DFT results

Calculations on beta-Cd(OH)2 with r²SCAN+rVV10 yield a first moment of the normalized cadmium partial phonon density of states of 123 1/cm, a first moment of the normalized oxygen partial phonon density of states of 376 1/cm and a first moment of the normalized hydrogen partial phonon density of states of 1599 1/cm.

With r²SCAN+rVV10, we obtain for Hg4BeSe5 [I-4] a first moment of the normalized mercury partial phonon density of states of 58 1/cm, a first moment of the normalized beryllium partial phonon density of states of 432 1/cm and a first moment of the normalized selenium partial phonon density of states of 150 1/cm.

Calculations on rock-salt CaTe with r²SCAN+rVV10 yield a first moment of the normalized calcium partial phonon density of states of 160 1/cm and a first moment of the normalized tellurium partial phonon density of states of 93 1/cm.

With r²SCAN+rVV10, we obtain for InSiS3 [P-31m] a first moment of the normalized indium partial phonon density of states of 112 1/cm, a first moment of the normalized silicon partial phonon density of states of 394 1/cm and a first moment of the normalized sulfur partial phonon density of states of 252 1/cm.

With r²SCAN+rVV10, we obtain for YPaSe4 [C2/m] a first moment of the normalized yttrium partial phonon density of states of 141 1/cm, a first moment of the normalized protactinium partial phonon density of states of 114 1/cm and a first moment of the normalized selenium partial phonon density of states of 137 1/cm.

Calculations on ZnBeTe2 [I-42d] with r²SCAN+rVV10 yield a first moment of the normalized zinc partial phonon density of states of 145 1/cm, a first moment of the normalized beryllium partial phonon density of states of 429 1/cm and a first moment of the normalized tellurium partial phonon density of states of 119 1/cm.

Calculations on V7S8 [P-1] with DFT-r2SCAN yield a first moment of the normalized vanadium partial phonon density of states of 205 1/cm and a first moment of the normalized sulfur partial phonon density of states of 279 1/cm.

With DFT-r2SCAN, we obtain for hexagonal RbZnF3 [P63/mmc] a first moment of the normalized rubidium partial phonon density of states of 93 1/cm, a first moment of the normalized zinc partial phonon density of states of 193 1/cm and a first moment of the normalized fluorine partial phonon density of states of 251 1/cm.

With r²SCAN+rVV10, we obtain for rhombohedral Bi2Se3 [R-3m] a first moment of the normalized bismuth partial phonon density of states of 74 1/cm and a first moment of the normalized selenium partial phonon density of states of 122 1/cm.

With DFT-r2SCAN, we obtain for Na4Al3Si3O12Cl [P-43n] a first moment of the normalized sodium partial phonon density of states of 178 1/cm, a first moment of the normalized aluminum partial phonon density of states of 497 1/cm, a first moment of the normalized silicon partial phonon density of states of 603 1/cm, a first moment of the normalized oxygen partial phonon density of states of 513 1/cm and a first moment of the normalized chlorine partial phonon density of states of 122 1/cm.

With DFT-r2SCAN, we obtain for HoMoB4 [Pbam] a first moment of the normalized holmium partial phonon density of states of 138 1/cm, a first moment of the normalized molybdenum partial phonon density of states of 252 1/cm and a first moment of the normalized boron partial phonon density of states of 612 1/cm.

Calculations on LiOH·H2O [C2/m] with r²SCAN+rVV10 yield a first moment of the normalized lithium partial phonon density of states of 442 1/cm, a first moment of the normalized oxygen partial phonon density of states of 378 1/cm and a first moment of the normalized hydrogen partial phonon density of states of 1657 1/cm.

With DFT-r2SCAN, we obtain for MgHfRh2 [Fm-3m] a first moment of the normalized magnesium partial phonon density of states of 289 1/cm, a first moment of the normalized hafnium partial phonon density of states of 126 1/cm and a first moment of the normalized rhodium partial phonon density of states of 156 1/cm.

Calculations on LuCu2O4 [C2/c] with DFT-r2SCAN yield a first moment of the normalized lutetium partial phonon density of states of 129 1/cm, a first moment of the normalized copper partial phonon density of states of 255 1/cm and a first moment of the normalized oxygen partial phonon density of states of 452 1/cm.

Calculations on ZrCoSi [Pnma] with DFT-r2SCAN yield a first moment of the normalized zirconium partial phonon density of states of 172 1/cm, a first moment of the normalized cobalt partial phonon density of states of 197 1/cm and a first moment of the normalized silicon partial phonon density of states of 333 1/cm.

Calculations on BaCuF5 [Immm] with DFT-r2SCAN yield a first moment of the normalized barium partial phonon density of states of 86 1/cm, a first moment of the normalized copper partial phonon density of states of 294 1/cm and a first moment of the normalized fluorine partial phonon density of states of 285 1/cm.

Calculations on hexagonal Lu2O3 with DFT-r2SCAN yield a first moment of the normalized lutetium partial phonon density of states of 136 1/cm and a first moment of the normalized oxygen partial phonon density of states of 420 1/cm.

With r²SCAN+rVV10, we obtain for SnTeSe4 [C2/m] a first moment of the normalized tin partial phonon density of states of 123 1/cm, a first moment of the normalized tellurium partial phonon density of states of 112 1/cm and a first moment of the normalized selenium partial phonon density of states of 128 1/cm.

With r²SCAN+U, we obtain for MnOF [C2/m] a first moment of the normalized manganese partial phonon density of states of 280 1/cm, a first moment of the normalized oxygen partial phonon density of states of 462 1/cm and a first moment of the normalized fluorine partial phonon density of states of 289 1/cm.

Calculations on Ba3Sb2O [Pbam] with r²SCAN+rVV10 yield a first moment of the normalized barium partial phonon density of states of 86 1/cm, a first moment of the normalized antimony partial phonon density of states of 92 1/cm and a first moment of the normalized oxygen partial phonon density of states of 264 1/cm.

With r²SCAN+U, we obtain for FeTiO3 [Cc] a first moment of the normalized iron partial phonon density of states of 200 1/cm, a first moment of the normalized titanium partial phonon density of states of 310 1/cm and a first moment of the normalized oxygen partial phonon density of states of 424 1/cm.

With DFT-r2SCAN, we obtain for AuVS2 [P6_3/mmc] an average phonon frequency ⟨ω⟩ of 255 1/cm, a Debye temperature from the mean phonon frequency of 489 K, a largest gap in the vibrational density of states (VDOS) of 0 1/cm, a vibrational zero-point energy of 47.4 meV per atom and a specific heat c_v at 298 K of 0.275 kJ/(kg K).

With DFT-r2SCAN, we obtain for Cs2TiOF4 [Cmcm] a first moment of the normalized cesium partial phonon density of states of 62 1/cm, a first moment of the normalized titanium partial phonon density of states of 367 1/cm, a first moment of the normalized oxygen partial phonon density of states of 389 1/cm and a first moment of the normalized fluorine partial phonon density of states of 246 1/cm.

Calculations on Mg3CoCl8 [R-3m] with r²SCAN+U+rVV10 yield a first moment of the normalized magnesium partial phonon density of states of 248 1/cm, a first moment of the normalized cobalt partial phonon density of states of 156 1/cm and a first moment of the normalized chlorine partial phonon density of states of 187 1/cm.

With DFT-r2SCAN, we obtain for Ba6Y2W3O18 [R-3m] a first moment of the normalized barium partial phonon density of states of 96 1/cm, a first moment of the normalized yttrium partial phonon density of states of 212 1/cm, a first moment of the normalized tungsten partial phonon density of states of 192 1/cm and a first moment of the normalized oxygen partial phonon density of states of 395 1/cm.

With r²SCAN+rVV10, we obtain for TeF4 [P2_12_12_1] a first moment of the normalized tellurium partial phonon density of states of 183 1/cm and a first moment of the normalized fluorine partial phonon density of states of 298 1/cm.

Calculations on LiTl2CuSe4 [I-4] with r²SCAN+rVV10 yield an average phonon frequency ⟨ω⟩ of 146 1/cm, a Debye temperature from the mean phonon frequency of 280 K, a largest gap in the vibrational density of states (VDOS) of 147 1/cm, a vibrational zero-point energy of 27.2 meV per atom and a specific heat c_v at 298 K of 0.237 kJ/(kg K).

Calculations on Y6SbO12 [R-3] with DFT-r2SCAN yield a first moment of the normalized yttrium partial phonon density of states of 172 1/cm, a first moment of the normalized antimony partial phonon density of states of 236 1/cm and a first moment of the normalized oxygen partial phonon density of states of 400 1/cm.

With DFT-r2SCAN, we obtain for Ca2GaGeN [P2_1/m] an average phonon frequency ⟨ω⟩ of 218 1/cm, a Debye temperature from the mean phonon frequency of 419 K, a largest gap in the vibrational density of states (VDOS) of 263 1/cm, a vibrational zero-point energy of 40.6 meV per atom and a specific heat c_v at 298 K of 0.472 kJ/(kg K).

Calculations on Ba5Sb3F [I4/mcm] with r²SCAN+rVV10 yield a first moment of the normalized barium partial phonon density of states of 75 1/cm, a first moment of the normalized antimony partial phonon density of states of 84 1/cm and a first moment of the normalized fluorine partial phonon density of states of 218 1/cm.

With r²SCAN+U, we obtain for CoGa2TiO6 [R3] a first moment of the normalized cobalt partial phonon density of states of 215 1/cm, a first moment of the normalized gallium partial phonon density of states of 221 1/cm, a first moment of the normalized titanium partial phonon density of states of 323 1/cm and a first moment of the normalized oxygen partial phonon density of states of 457 1/cm.

Calculations on Ga5P3Te3 [Pmm2] with r²SCAN+rVV10 yield an average phonon frequency ⟨ω⟩ of 191 1/cm, a Debye temperature from the mean phonon frequency of 367 K, a largest gap in the vibrational density of states (VDOS) of 77 1/cm, a vibrational zero-point energy of 35.6 meV per atom and a specific heat c_v at 298 K of 0.305 kJ/(kg K).